rock salt LaO by DFT (r2SCAN) -> formation energy -3.1 eV/atom
orthorhombic CaTiN2 [Pmmn, orthorhombic] by DFT (r2SCAN) -> formation energy -1.6 eV/atom
orthorhombic Ag2CuF4 [Cmmm, orthorhombic] by r2SCAN+U -> energy above hull 119 meV/atom, density 6.38 g/cm³
cubic LiCl(100) deposited on tetragonal Zr3GeO8(001) by r2SCAN+rVV10 -> work of separation 1.04 J/m², shortest distance across 1.92 Å, interface dipole -0.66 eV
monoclinic HfSnS4 [C2/c, monoclinic] by rev-vdW-DF2 -> lowest optical phonon at the zone centre (negative if imaginary) 35.69 cm⁻¹
HfTiWC2 [R3m] by DFT (r2SCAN) -> lattice constant a 3.122 Å, lattice constant c 22.25 Å, density 11.52 g/cm³, mean distance to the nearest neighbour 2.171 Å
monoclinic VFe6Al5 [P2/m, monoclinic] by DFT (r2SCAN) -> volume 12 Å³/atom
3R-MoTe2, at p = 6 GPa by r2SCAN+rVV10 -> calculated band gap 0.6 eV; vs experimental value: MoTe2 (phase not stated) at ambient pressure: band gap 1.0 eV (layer-type structure)
tetragonal K2NpS4 [I4/mmm, tetragonal] by r2SCAN+rVV10 -> net magnetic moment 0.0 μB/atom
hexagonal NbVO4F2 [P63/mmc, hexagonal] by r2SCAN+rVV10 -> net magnetic moment 0.0 μB/atom
non-crystalline B0.65Mg0.27Al0.08O1.365 by r2SCAN+rVV10 (remark: a learned potential made the glass) -> density 2.453 g/cm³, Young's modulus 71.8 GPa, mean coordination of the cations 3.77, mean bond length 1.660 Å, formation energy -2.70 eV/atom
P63/mmc NbSe2(0001) on I4/mmm Ba4Sb2O(101) by r2SCAN+rVV10 (remark: this method failed a lab check: work of separation) -> work of separation 0.927 J/m²